DFT results

r2SCAN run on K3BaMgSi in Pmmn, No. 59 finished: cell volume (12 atoms) = 662.3 Å³
r2SCAN+rVV10 run on EuCO3 in R-3c finished: cell volume (hexagonal axes, Z = 6) = 420.6 Å³